Calculated properties

According to the study of adsorption in HSE06 (starting from r2SCAN+rVV10's structures), Ba4P2O (131) in Cmce, orthorhombic has an adsorption energy E_ads of CO calculated with the HSE06 hybrid functional of -0.96 eV.

At the evGW0@r2SCAN level, Ag2HgGeS3Te in Cm (+3% biaxial strain in the (001) plane) (remark: doubtful) shows a computed Eg (direct) of 0.616 eV.

According to DFT (r2SCAN), CaCu5Ga2 in Immm, orthorhombic has a reflectivity (450 nm) of 57 %, a reflectivity (550 nm) of 76 %, a reflectivity (633 nm) of 84 % and a reflectivity (650 nm) of 84 %.

At the DFT (r2SCAN) level, SrP2 (010) in P21/c, monoclinic (outermost layer half a layer of Sr, subsurface P) shows a displacement of surface strontium atoms away from the middle of the slab of -0.49 Å.

At the r2SCAN+D3(BJ) level, Ba_Na in NaLaOsH6 in F-43m, cubic (sublattice concentration 1/8) (remark: doubtful) shows a substitutional energy of 1.0 eV.

At the r2SCAN+rVV10 level, LiAgPdBr6 in P-31c, trigonal shows an E_hull of 15 meV/atom, a cohesive energy per atom of 2.66 eV per atom and a crystallographic density Dx of 5.18 g/cm3.

According to HSE06 + SOC, electrons in BaAgAuGeSe4 in C2 has a maximum PF/τ at room temperature of 8.0 ×10¹⁰ W/(m K² s), a maximum PF/τ at 600 K of 19 ×10¹⁰ W/(m K² s) and a maximum PF/τ at 900 K of 28 ×10¹⁰ W/(m K² s).

According to r2SCAN+U, HgCrMoF6 in P-31c has a magnetization M of 0.7 μB per atom.

At the r2SCAN+rVV10 level, Ca8As5H in I-4 shows an energy separation between the two highest valence bands of 0.00 eV.

At the r2SCAN+rVV10 level, Rb3NpSb3Se8 in R-3m, rhombohedral shows an atomic volume of 32 Å³/atom.

According to MACE-MPA-0 (machine-learned potential), CdHg2ZnTeS3 in Cm, monoclinic has a ΔEf of -0.3 eV per atom.

According to DFT (r2SCAN), Ca2MgIr3Ge4 in P-4m2 has a real dielectric function ε1(633 nm) of -8.3 and an imaginary part of the dielectric function at 633 nm of 9.4.

According to r2SCAN+rVV10, MgNiAs in F-43m, cubic has a rigidity modulus of 45 GPa and a modulus of elasticity in tension of 119 GPa.

At the DFT (PBEsol) level, AgHg2InSeS3 in Cm, monoclinic shows a K0 of 58 GPa.

According to r2SCAN+rVV10, LiTl2AgTe2 in Ibam, orthorhombic has a me* of 0.24 m_e.

According to DFT (r2SCAN), Pd13Pt2 in P-1, triclinic has a N(EF) with SOC of 1.51 per eV per atom.

At the optB86b-vdW level, CaIrPtSi2 in I-4m2 shows a DOS near EF (about ±0.2 eV) of 0.389 states/eV per atom.

At the hybrid DFT (HSE06) level, ordered Ga0.25Al0.75P (110) in P-43m, cubic (outermost layer GaAlP2, subsurface Al2P2, from the bulk band edges) shows a surface electron affinity of 3.8 eV.

According to HSE06 + SOC, Hg3TeSe2 in Cc, monoclinic has a ratio of electrical conductivity to relaxation time along the highest-conductivity axis at room temperature without doping of 0.68 ×10¹⁸ per Ω m s, a ratio of electrical conductivity to relaxation time along the highest-conductivity axis at 600 K without doping of 1.8 ×10¹⁸ per Ω m s, a ratio of electrical conductivity to relaxation time along the highest-conductivity axis at 900 K without doping of 3.1 ×10¹⁸ per Ω m s, an undoped electrical conductivity over relaxation time along the second principal axis at room temperature of 0.57 ×10¹⁸ per Ω m s, an undoped electrical conductivity over relaxation time along the second principal axis at 600 K of 1.6 ×10¹⁸ per Ω m s and an undoped electrical conductivity over relaxation time along the second principal axis at 900 K of 2.8 ×10¹⁸ per Ω m s.

At the DFT (r2SCAN) level, Mn2Hg5 in P4/mbm shows a computed Eg of 0.0 eV.

At the DFT (r2SCAN) level, Ag2Au5Zn5 in C2/m, monoclinic shows a Fermi-level density of states of 0.26 per eV per atom.

At the DFT (r2SCAN) level, Co3GaGe2 in P6/mmm, hexagonal shows an interband part of Im ε(ω) at a photon energy of 0.5 eV of 88, an interband part of Im ε(ω) at a photon energy of 0.75 eV of 44, an interband part of Im ε(ω) at a photon energy of 1 eV of 31, an interband part of Im ε(ω) at a photon energy of 1.25 eV of 26, an interband part of Im ε(ω) at a photon energy of 1.5 eV of 19 and an interband part of Im ε(ω) at a photon energy of 2 eV of 14.

At the DFT (r2SCAN) level, Pd9PtAg2 in P4/mmm, tetragonal shows a magnitude of the Pd spin magnetic moment with spin-orbit coupling of 0.28 Bohr magnetons, a magnitude of the Pt spin magnetic moment with spin-orbit coupling of 0.39 Bohr magnetons and a total spin mag. moment incl. SO coupling of 2.81 μB per formula unit.

According to PBEsol+SOC, Mo3TiC2Sn2 in P3m1, trigonal (remark: doubtful: it includes the strain energy of another functional's geometry) has a ΔEf of -0.3 eV per atom.